Calculated properties

LDA gives rocksalt ScN a unit cell volume (Z = 4) of 86.46 Å³. PBE0 predicts that cotunnite-type SnCl2 has a unit cell volume of 359.5 Å³, a number of atoms in the cell of 12 and a volume per atom of 29.96 Å³. r2SCAN gives La2Rh3PtP4 [P-4m2] a conventional cell volume of 172.0 Å³ and a number of atoms in the cell of 10. PET-OMAD-S (machine-learned potential) predicts that TaNbC2 [P-6m2] has a conventional cell volume of 51.72 Å³ and a number of formula units Z of 1. BLYP predicts that Zr2RuRh [Amm2] has a unit cell volume of 302.0 Å³, a number of atoms in the cell of 16 and a volume per atom of 18.87 Å³. PBE predicts that Ba3SrBi2 [Immm] has a unit-cell volume of 537.1 Å³ and a number of formula units Z of 2. PBE gives AgICl4 [C2/c] a unit-cell volume (Z = 4) of 825.1 Å³ and a volume per atom of 34.38 Å³. PBEsol predicts that Mg4Zn2Cd2TeSSe6 [Cm] has a conventional cell volume of 829.8 Å³ and a number of formula units Z of 2. SG4 gives IrZn2 [P-62m] a volume of the conventional unit cell (Z = 3) of 126.3 Å³. r2SCAN+rVV10 gives ordered Mg0.75Zn0.25O [Cm] a unit cell volume of 187.5 Å³, a number of atoms in the cell of 16 and a volume per atom of 11.72 Å³. r2SCAN+U predicts that NaGdZn6Ni12O32 [P1] has a cell volume of 519.5 Å³, a number of atoms in the cell of 52 and a volume per atom of 9.990 Å³. vdW-DF-cx predicts that Li2BaAsP [Fmm2] has a volume of the conventional unit cell of 420.5 Å³ and a number of atoms in the cell of 20. HSE06 predicts that Mn5Te6 [R-3] (remark: doubtful: it relaxed to a cell whose proportions differ from the given one's by over 8%) has a unit cell volume (hexagonal axes) of 877.1 Å³ and a number of formula units Z of 3. r2SCAN+rVV10 gives YBiSn2O7 [Imma] a unit cell volume (Z = 4) of 576.0 Å³. PBEsol predicts that Nb5V [C2/m] has a unit cell volume of 201.6 Å³ and a number of formula units Z of 2. r2SCAN+rVV10 predicts that Tl11AgSr12Br24Cl12 [Cm] has a unit-cell volume (Z = 2) of 3938 Å³ and a volume per atom of 32.82 Å³. r2SCAN+rVV10 gives LaRuF7 [P2/c] a unit cell volume of 472.3 Å³ and a number of atoms in the cell of 36. r2SCAN+rVV10 predicts that FrAsS3 [Immm] has a unit-cell volume (20 atoms) of 636.0 Å³. PBEsol gives CsCaAuHg3 [P3m1] a conventional cell volume of 182.3 Å³ and a number of atoms in the cell of 6. WC gives BaMgAu [P4/nmm] (remark: doubtful: it relaxed to a cell whose proportions differ from the given one's by over 8%) a unit-cell volume (6 atoms) of 168.8 Å³. LDA predicts that ZrN [P63/mmc] has a unit cell volume of 45.81 Å³ and a number of formula units Z of 2. r2SCAN+U predicts that ZnMnF5 [C2/c] has a unit-cell volume of 353.9 Å³, a number of atoms in the cell of 28 and a volume per atom of 12.64 Å³. r2SCAN+rVV10 gives Ba2AuInO6 [Fm-3m] a cell volume V of 559.2 Å³, a number of formula units Z of 4 and a volume per atom of 13.98 Å³. PET-OMat-S (machine-learned potential) gives FePb2 [I4/mcm] a conventional cell volume of 271.8 Å³ and a number of formula units Z of 4. r2SCAN+rVV10 gives HfTiSSe3 [Pm] a volume of the conventional unit cell of 138.0 Å³ and a number of formula units Z of 1. r2SCAN predicts that Zr3Be5Zn [R32] has a unit-cell volume (hexagonal axes, 27 atoms) of 384.2 Å³. r2SCAN gives ZnIn4P4S [R3m] a cell volume (hexagonal axes) of 741.0 Å³ and a number of atoms in the cell of 30. r2SCAN predicts that Si2B11P [Cmc21] has a cell volume V (Z = 4) of 576.2 Å³. HSE06 predicts that TlFeF6 [R-3] has a volume of the conventional unit cell (hexagonal axes) of 368.4 Å³, a number of formula units Z of 3 and a volume per atom of 15.35 Å³. MACE-MPA-0 (machine-learned potential) gives RbK2P [Fm-3m] a volume of the conventional unit cell (16 atoms) of 499.8 Å³. r2SCAN gives Nb5S8 [P312] a unit-cell volume (39 atoms) of 735.5 Å³ and a volume per atom of 18.86 Å³. r2SCAN+SOC predicts that NbW3Mo8 [Cmmm] has a unit cell volume (Z = 2) of 381.4 Å³.